Calculations on Ca₃Cu₂O₅ (Immm) with Boltzmann equation in r2SCAN+U yield a proportion of κ_lat due to intermode phonon tunnelling at 300 K (Boltzmann transport, r²SCAN+U) of 7.96 % and a mean relative phonon linewidth at 300 K (BTE, r2SCAN+U) of 2.58 %.